DFT results

K2LiCoH6 (space group R-3m) by the Bethe-Salpeter equation (on r2SCAN's bands) => Bethe-Salpeter binding energy Eb of the first singlet exciton 2.289 eV, ΔEST 495.7 meV, energy of the first non-dark singlet exciton relative to the lowest singlet 1653 meV